Computed values

We ran r2SCAN meta-GGA on Mn(IO3)2 [P21] and found that its average Bader charge of Mn is 1.63 e, its average Bader charge of I is 2.68 e and its average Bader charge of O is -1.17 e.

We ran r2SCAN meta-GGA on tetragonal Y3Pt2Au intermetallic [P4/mmm] and found that its imaginary part of the interband dielectric function at 0.5 eV is 55, its imaginary part of the interband dielectric function at 0.75 eV is 22, its imaginary part of the interband dielectric function at 1 eV is 11, its imaginary part of the interband dielectric function at 1.25 eV is 7.7, its imaginary part of the interband dielectric function at 1.5 eV is 7.3 and its imaginary part of the interband dielectric function at 2 eV is 6.9.

We ran r2SCAN meta-GGA on tetragonal ordered Hf0.5Zr4.5Al [P4/mmm] and found that its Hf 5d PDOS per atom integrated over occupied states is 2.9, its hafnium 5d band centre (filled states only, Fermi level at zero) is -1.47 eV, its Zr 4d PDOS per atom integrated over occupied states is 3.1, its zirconium 4d band centre (filled states only, Fermi level at zero) is -1.49 eV, its Al 3p PDOS per atom integrated over occupied states is 2.4 and its aluminum 3p band centre (filled states only, Fermi level at zero) is -2.24 eV.

We ran r2SCAN meta-GGA on tetragonal BaAu2SnSi (barium gold tin silicide) [P4/nmm] and found that its Fermi-level density of states is 0.39 per eV per atom.

We ran HSE06 hybrid DFT on orthorhombic CsAu2SbSe4 [I222] and found that its calculated electronic band gap is 1.6 eV.

When C14H14CdN4S2 [P21/c] is calculated with r²SCAN+rVV10, the energy above hull (E_hull) is 207 meV per atom, the E_coh is 4.82 eV/atom and the crystal density is 1.76 g/cm³.

When a Sb antisite on the Al site in wurtzite AlSb [P6_3mc] is calculated with HSE06 hybrid DFT, the E(2+/+) - E_VBM is 0.39 eV, the E_CBM - E(2+/+) is 1.25 eV, the E(+/0) - E_VBM is 0.78 eV, the E_CBM - E(+/0) is 0.86 eV, the E(0/2-) - E_VBM is 1.58 eV and the E_CBM - E(0/2-) is 0.06 eV.

When monoclinic Cs3CeAc2Te6 (cesium cerium actinium telluride) [C2/m] is calculated with r²SCAN+rVV10, the calculated minimum direct energy gap is 1.09 eV and the calculated band-gap energy (incl. SOC) is 1.02 eV.